trigonal MgCd$_2$S$_3$ (magnesium cadmium sulfide) (P$\bar{3}$m1, #164) by DFT (r2SCAN) -> lowest optical phonon frequency at Γ (imaginary shown as negative) 78.12 cm-1, direction-averaged CLTE at 300 K 16.84 ppm/K, linear thermal expansion coefficient perpendicular to the c axis at 300 K 16.57 ppm/K, c-axis coefficient of thermal expansion (CTE) at 300 K 17.39 ppm/K, heat-capacity-weighted average of the mode Grüneisen parameters at 300 K 2.067, constant-pressure heat capacity at 300 K 144.90 J/(mol K)
Tl8Pb (I4/mmm) by DFT (r2SCAN) -> distance to the convex hull 11 meV per atom, cohesive energy (E$_{coh}$) 2.16 eV/atom, DOS at the Fermi level 0.42 per eV per atom, γ$_{bare}$ 8.91 mJ/(mol K²), calculated density 11.23 g/cm^3, energy of formation including the spin-orbit interaction 0.005 eV/atom
IrCu2Al4 (Cmmm) by DFT (r2SCAN) -> lowest optical phonon frequency at Γ (imaginary shown as negative) 110.4 cm-1, direction-averaged CLTE at 300 K 9.930 ppm/K, heat-capacity-weighted average of the mode Grüneisen parameters at 300 K 1.719, constant-pressure heat capacity at 300 K 160.02 J/(mol K), S(298.15 K) 187.32 J/(mol K)
hexagonal Cs$_3$Ga$_2$F$_9$ (cesium gallium fluoride) (P6$_3$/mmc, #194) by DFT (r2SCAN) -> phonon entropy S$_{ph}$(50 K) 71 J/(mol K), phonon entropy S$_{ph}$(100 K) 171 J/(mol K), phonon entropy S$_{ph}$(200 K) 330 J/(mol K), phonon entropy S$_{ph}$(298 K) 445 J/(mol K), phonon entropy S$_{ph}$(600 K) 671 J/(mol K), phonon entropy S$_{ph}$(1000 K) 846 J/(mol K)
rhombohedral AsCo$_3$O$_8$ (R$\bar{3}$m, #166) by PBEsol+DMFT -> linear specific heat coefficient γ 128.8 mJ/(mol K²)
orthorhombic Fe$_4$RhAl$_5$ intermetallic (Pmmm, #47) by DFT (r2SCAN) -> distance to the convex hull 46 meV per atom, cohesive energy (E$_{coh}$) 4.59 eV/atom, DOS at the Fermi level 0.30 per eV per atom, γ$_{bare}$ 7.0 mJ/(mol K²), calculated density 6.06 g/cm^3
tetragonal YNiZnSi$_2$ (yttrium nickel zinc silicide) (I$\bar{4}$m2, #119), (100) slab, film thickness 3.9 Å by PBEsol+DMFT -> linear specific heat coefficient γ 3.310 mJ/(mol K²)
CdP4 (P21/c) by DFT (r2SCAN) -> phonon entropy S$_{ph}$(50 K) 19.5 J/(mol K), phonon entropy S$_{ph}$(100 K) 48.0 J/(mol K), phonon entropy S$_{ph}$(200 K) 100.0 J/(mol K), phonon entropy S$_{ph}$(298 K) 140.0 J/(mol K), phonon entropy S$_{ph}$(600 K) 220.0 J/(mol K), phonon entropy S$_{ph}$(1000 K) 282.0 J/(mol K)
MnFeRhGa (P-4m2) by DFT (r2SCAN) -> distance to the convex hull 104 meV per atom, cohesive energy (E$_{coh}$) 4.36 eV/atom, DOS at the Fermi level 0.55 per eV per atom, γ$_{bare}$ 5.24 mJ/(mol K²), calculated density 8.87 g/cm^3
Ca2ZrO3 (Pm) by PET-MAD, harmonic, on a structure that the potential relaxed and DFT didn't -> first phononic band gap edge ratio from a machine-learned interatomic potential (upper/lower, 1 when there is no gap) 1, MLIP zero-point energy E$_{ZPE}$ 54.1 meV per atom, vibrational entropy at 298 K from a machine-learning potential 128.4 J/(mol K)
tetragonal ZrTiSn intermetallic (I4/mmm, #139) by DFT (r2SCAN) -> distance to the convex hull 6 meV per atom, cohesive energy (E$_{coh}$) 5.07 eV/atom, DOS at the Fermi level 0.53 per eV per atom, γ$_{bare}$ 3.72 mJ/(mol K²), calculated density 6.76 g/cm^3, energy of formation including the spin-orbit interaction -0.528 eV/atom
orthorhombic HfVZnGa intermetallic (F222, #22) by PBEsol+DMFT -> linear specific heat coefficient γ 12.668 mJ/(mol K²)
FeRh2Al3 (P4/mmm), (110) surface, 8.3 Å film by PBEsol+DMFT -> linear specific heat coefficient γ 30.858 mJ/(mol K²)
orthorhombic ZnPtRh$_2$O$_6$ (zinc platinum rhodium oxide) (Cmmm, #65) by DFT (r2SCAN) -> distance to the convex hull 47 meV per atom, cohesive energy (E$_{coh}$) 4.47 eV/atom, DOS at the Fermi level 0.48 per eV per atom, γ$_{bare}$ 11.3 mJ/(mol K²), calculated density 8.46 g/cm^3, energy of formation including the spin-orbit interaction -0.968 eV/atom
orthorhombic AgAuZn$_3$ intermetallic (Pnma, #62) by DFT (r2SCAN) -> distance to the convex hull 58 meV per atom, cohesive energy (E$_{coh}$) 2.23 eV/atom, DOS at the Fermi level 0.24 per eV per atom, γ$_{bare}$ 2.85 mJ/(mol K²), calculated density 10.58 g/cm^3, energy of formation including the spin-orbit interaction -0.094 eV/atom
Y4Ru2Ag (R-3m), (10-11) surface, 8.2 Å film by PBEsol+DMFT -> linear specific heat coefficient γ 12.236 mJ/(mol K²)
RuWP2 (P63/mmc) by PBEsol+DMFT -> linear specific heat coefficient γ 5.628 mJ/(mol K²)
B$_{0.55}$Si$_{0.24}$Y$_{0.21}$O$_x$ glass by r2SCAN+rVV10 (remark: a learned potential made the glass) -> vibrational entropy at 300 K 1.77 k_B per atom, zero-point energy (ZPE) 109 meV per atom
body-centered cubic V, input structure in space group R$\bar{3}$m by DFT (r2SCAN) -> direction-averaged CLTE at 300 K 8.135 ppm/K, heat-capacity-weighted average of the mode Grüneisen parameters at 300 K 1.559, constant-pressure heat capacity at 300 K 24.65 J/(mol K), S(298.15 K) 30.66 J/(mol K) [experimental value: linear thermal expansion coefficient 8.3 10⁻⁶/K (286 to 373 K), Grüneisen parameter 1.3, heat capacity 24.9 J/(mol K) (bcc, 293 K), standard entropy 28.9 J/(mol K) (bcc, 298 K)]
monoclinic Ca$_2$HfVO$_6$ (calcium hafnium vanadium oxide) (P2$_1$/c, #14) by r2SCAN+U -> Cv (T = 50 K) 25 J/(mol K), Cv (T = 100 K) 80 J/(mol K), Cv (T = 200 K) 159 J/(mol K), Cv (T = 298 K) 197 J/(mol K), Cv (T = 600 K) 233 J/(mol K), Cv (T = 1000 K) 243 J/(mol K)
GaVO4 (Cmcm) by DFT (LDA) -> lowest optical phonon frequency at Γ (imaginary shown as negative) 151.6 cm-1, average electronic part of the relative permittivity 4.477, direction-averaged CLTE at 300 K 5.546 ppm/K, heat-capacity-weighted average of the mode Grüneisen parameters at 300 K 0.648, constant-pressure heat capacity at 300 K 107.58 J/(mol K), S(298.15 K) 100.20 J/(mol K)
tetragonal ScZr$_2$Rh$_3$ intermetallic (P4/mmm, #123) by DFT (r2SCAN) -> distance to the convex hull 50 meV per atom, cohesive energy (E$_{coh}$) 6.18 eV/atom, DOS at the Fermi level 0.81 per eV per atom, γ$_{bare}$ 11.46 mJ/(mol K²), calculated density 8.56 g/cm^3
chalcopyrite AlCuSe$_2$ (I$\bar{4}$2d, #122) by DFT (r2SCAN) -> phonon entropy S$_{ph}$(50 K) 16.8 J/(mol K), phonon entropy S$_{ph}$(100 K) 47.6 J/(mol K), phonon entropy S$_{ph}$(200 K) 97.6 J/(mol K), phonon entropy S$_{ph}$(298 K) 132.8 J/(mol K), phonon entropy S$_{ph}$(600 K) 199.6 J/(mol K), phonon entropy S$_{ph}$(1000 K) 249.6 J/(mol K)
tetragonal Mn$_4$Ni$_5$ intermetallic (I4/m, #87) by PBEsol+DMFT -> linear specific heat coefficient γ 91.44 mJ/(mol K²)
orthorhombic PSb$_3$Sc$_4$ (Cmmm, #65) by PET-OMAD-S (machine-learned potential) -> lowest optical phonon frequency at Γ (imaginary shown as negative) 70.55 cm-1, direction-averaged CLTE at 300 K 13.46 ppm/K, heat-capacity-weighted average of the mode Grüneisen parameters at 300 K 1.699, constant-pressure heat capacity at 300 K 191.12 J/(mol K), S(298.15 K) 261.12 J/(mol K)
C20H20MnN2O8 (P-1) by r2SCAN+rVV10 -> Cv (T = 50 K) 102 J/(mol K), Cv (T = 100 K) 199 J/(mol K), Cv (T = 200 K) 347 J/(mol K), Cv (T = 298 K) 484 J/(mol K), Cv (T = 600 K) 801 J/(mol K), Cv (T = 1000 K) 1000 J/(mol K)
rhombohedral AlAsSeZn (R3m, #160) by DFT (r2SCAN) -> phonon entropy S$_{ph}$(50 K) 13.6 J/(mol K), phonon entropy S$_{ph}$(100 K) 42.0 J/(mol K), phonon entropy S$_{ph}$(200 K) 90.8 J/(mol K), phonon entropy S$_{ph}$(298 K) 125.6 J/(mol K), phonon entropy S$_{ph}$(600 K) 192.0 J/(mol K), phonon entropy S$_{ph}$(1000 K) 242.0 J/(mol K)
TiFeTe (F-43m) by DFT (r2SCAN) -> lowest optical phonon frequency at Γ (imaginary shown as negative) 235.1 cm-1, direction-averaged CLTE at 300 K 7.970 ppm/K, heat-capacity-weighted average of the mode Grüneisen parameters at 300 K 1.669, constant-pressure heat capacity at 300 K 68.70 J/(mol K), S(298.15 K) 79.98 J/(mol K)
triclinic CuMo$_2$O$_7$ (copper molybdenum oxide) (P$\bar{1}$, #2) by a learned potential, harmonic, at constant volume, without any electrons' part, on a structure that the potential relaxed and DFT didn't -> lattice specific heat C$_v$ at 298 K (harmonic phonons, ML potential) 183 J/(mol K)
orthorhombic CaLa$_5$In$_6$ intermetallic (Cmmm, #65) by DFT (r2SCAN) -> distance to the convex hull 14 meV per atom, cohesive energy (E$_{coh}$) 3.64 eV/atom, DOS at the Fermi level 0.52 per eV per atom, γ$_{bare}$ 14.6 mJ/(mol K²), calculated density 6.44 g/cm^3
tetragonal ScTiCo$_8$Au$_2$ intermetallic (P$\bar{4}$m2, #115) by PBEsol+DMFT -> linear specific heat coefficient γ 182.5 mJ/(mol K²)
orthorhombic Sc$_5$Si$_2$Te$_2$ (Cmce, #64) by PBEsol, quasi-harmonic to first order, at constant pressure, with the electrons' part, if any -> isobaric heat capacity C$_p$ at 300 K (PBEsol) 216.9 J/(mol K)